{"compound": "SrYPuO6", "space_group": "P-31c", "method": "r²SCAN+U", "absolute difference between majority- and minority-spin VBM energies [eV]": 0.08, "opposite-spin conduction band edge above the CBM [eV]": 0.20}
{"compound": "F-43m GaN(100) on P212121 BeO2H2(001)", "method": "r²SCAN+rVV10", "work of separation per unit area [J/m^2]": 4.23, "closest atomic contact across the interface [Å]": 1.03, "interfacial dipole energy [eV]": 4.35}
{"compound": "Ca2Ge2In3", "space_group": "Cmmm, orthorhombic", "method": "r2SCAN", "absorption cross section per unit volume of a small sphere in water from 400 to 700 nm [μm²/μm³]": 19, "absorption cross section per unit volume of a small sphere in water from 700 to 1350 nm [μm²/μm³]": 4.2}
{"compound": "RbHgTlCl6", "space_group": "P312", "method": "HSE06", "C33 [GPa]": 13.60, "C44 [GPa]": 5.04, "ν_VRH": 0.410, "longitudinal sound speed in the polycrystalline material [km/s]": 2.181, "transverse wave speed c_T in a polycrystalline solid [km/s]": 0.852, "Θ_D (elastic) [K]": 89.33}
{"compound": "AuBiCa4O", "space_group": "I4mm, tetragonal", "method": "r²SCAN+rVV10", "shear modulus [GPa]": 22.5, "Young's modulus (Y) [GPa]": 58.5, "ν": 0.30, "density [g/cm3]": 5.53, "bulk modulus (K) [GPa]": 47.7, "universal anisotropy index (5G_V/G_R + K_V/K_R − 6)": 0.76}
{"compound": "VGe2 on GaN(000-1)", "method": "r2SCAN", "interfacial energy σ [J/m^2]": 1.75}
{"compound": "Cu2PdSc8", "space_group": "C2/m, monoclinic", "method": "HSE12", "D(E) averaged from about 0.4 eV below to about 0.4 eV above E_F [states/eV per atom]": 0.513}
{"compound": "BiO4Sc", "space_group": "I41md, tetragonal", "method": "r2SCAN", "compression modulus [GPa]": 162}
{"compound": "Cu2ZnB2O6", "space_group": "P21/c", "method": "r²SCAN+U", "Bader partial charge averaged over Cu sites [e]": 1.23, "Bader partial charge averaged over Zn sites [e]": 1.41, "Bader partial charge averaged over B sites [e]": 2.42, "Bader partial charge averaged over O sites [e]": -1.45}
{"compound": "CsNbO6Os", "space_group": "Imma, orthorhombic", "method": "r2SCAN", "absolute value of the spin moment μ_S at the Os site (SOC included) [μB]": 0.78, "net μ_spin (SOC) [μB per formula unit]": 1.87}
{"compound": "ordered Ga0.5Al1.5O3", "space_group": "R-3, rhombohedral", "method": "r2SCAN", "specific heat capacity at 300 K [J/(g K)]": 0.679}
{"compound": "NbVNiRh", "space_group": "Pmmm", "method": "r2SCAN", "net magnetization [μ_B/atom]": 0.00}